Calculated properties

With r2SCAN+U, we obtain for triclinic K2Co(H2P2O7)2·2H2O (space group P-1) (at 300 K) a v_median of heat-carrying phonons of 2.1 km/s.
With r2SCAN+rVV10, we obtain for hexagonal WMo3S8 (space group P-6m2) (at 600 K) a median speed of the phonons responsible for heat conduction along the easiest heat-flow direction of 2.9 km/s and a median heat-carrier lifetime in the most thermally conductive direction of 21 ps.